Computed values

iron distannide(101) [I4/mcm, no. 140], slab: large / DFT (r2SCAN) / carbon adsorption energy calculated with the r²SCAN functional 3.94 eV / oxygen adsorption energy calculated with the r²SCAN functional 0.35 eV / difference in adsorption energies (C minus O) at the r²SCAN level 3.59 eV